| crystal | space group | functional | result |
|---|---|---|---|
| tetragonal Mg2HgZnS4 | P-4m2 | optB88-vdW | unit-cell volume 184.5 Å³; number of formula units Z 1; volume per atom 23.07 Å³ |
| trigonal SnSi5C6 | P31m | PBEsol | unit cell volume (12 atoms) 133.6 Å³ |